Crystal & Symmetry & System & Method & Remark & Result \\
\hline
rhombohedral Li$_8$TaNb$_7$O$_{24}$ & R3 & lithium antisite on the tantalum site (Li$_{Ta}$) & r2SCAN with HSE06 band edges & - & unpaired-spin count for q = +3 1; unpaired-spin count for q = +2 2; unpaired-spin count for q = +1 1; unpaired-spin count for q = 0 0.00; unpaired-spin count for q = -1 1 \\
rhombohedral K$_3$MnCrO$_8$ & R3m & manganese antisite on the chromium site (Mn$_{Cr}$) & r2SCAN with HSE06 band edges & further charges may be stable & unpaired-spin count for q = +1 0.00; unpaired-spin count for q = 0 1 \\
rhombohedral Ba$_4$Nb$_2$TeO$_{12}$ & R3m & nitrogen-on-oxygen substitution (N$_{O}$), site 9b at 0.17 0.83 0.33 & r2SCAN with HSE06 band edges & - & unpaired-spin count for q = +2 1; unpaired-spin count for q = +1 2; unpaired-spin count for q = 0 1; unpaired-spin count for q = -1 0.00 \\
cubic IrSbTe & P2$_1$3 & antimony-site vacancy (V$_{Sb}$) & r2SCAN with HSE06 band edges & further charges may be stable & unpaired-spin count for q = +1 0.00; unpaired-spin count for q = 0 1; unpaired-spin count for q = -1 0.00 \\